First-principles data

- tetragonal SrMnRhAs2 in I-4m2, no. 119: r2SCAN volume of the conventional unit cell (Z = 2) 201.9 Å³, volume per atom 20.19 Å³
- tetragonal CdZrZn in P4/nmm, no. 129: PBEsol volume of the conventional unit cell (6 atoms) 113.1 Å³
- cubic Mn2CuHg in Fm-3m, no. 225: r2SCAN unit-cell volume 251.8 Å³, number of formula units Z 4
- monoclinic MnSe2O7 in C2/c, no. 15: r2SCAN+U+rVV10 unit cell volume (Z = 4) 600.4 Å³
- trigonal CsBiF6 (cesium hexafluorobismuthate) in P3m1, no. 156: PBE0 volume of the unit cell (8 atoms) 197.8 Å³
- FeSb8(BF4)7F36 in Pm: r2SCAN+rVV10 conventional cell volume 1050 Å³, number of formula units Z 1
- Y3AgAu2In3 in P-62m: r2SCAN unit cell volume (9 atoms) 205.7 Å³
- monoclinic HfTiVMoO8 in P2, no. 3: MACE-MPA-0 (machine-learned potential) conventional cell volume (Z = 1) 156.0 Å³, volume per atom 13.00 Å³